Computed values

InGa3O6 (Cm) by hybrid DFT (HSE06) => volume of the conventional unit cell (20 atoms) 235.4 Å³
K3NdDy2Se6 (C2/m) by r²SCAN+rVV10 => cell volume V (Z = 2) 697.9 Å³